DFT results

Calculations on Ag2CrGaF8 (Cmmm) with HSE06 yield a volume of the conventional unit cell of 353.1 Å³, a number of atoms in the cell of 24 and a volume per atom of 14.71 Å³.

Calculations on VFe2ZnN (P4/mmm) with r2SCAN (remark: not the ground state) yield a volume of the conventional unit cell of 57.04 Å³ and a number of atoms in the cell of 5.

Calculations on Na3AlP2 (Ibam) with vdW-DF-C09 yield a volume of the conventional unit cell (Z = 4) of 530.5 Å³.

Calculations on Na2SiAsP (Ima2) with PET-OMAD-S (machine-learned potential) yield a volume of the conventional unit cell (Z = 4) of 454.1 Å³.

With r2SCAN, we obtain for Rb3ErF6 (Fm-3m) a volume of the conventional unit cell of 860.0 Å³ and a number of formula units Z of 4.

Calculations on UB6O12 (R-3) with r2SCAN+rVV10 yield a volume of the conventional unit cell (hexagonal axes, Z = 3) of 767.8 Å³ and a volume per atom of 13.47 Å³.

Calculations on Ti5V7 (P-3m1) with PBEsol yield a volume of the conventional unit cell (12 atoms) of 175.0 Å³.

Calculations on CsCl-type RbBr (Pm-3m) with PBE yield a volume of the conventional unit cell of 73.81 Å³ and a number of formula units Z of 1.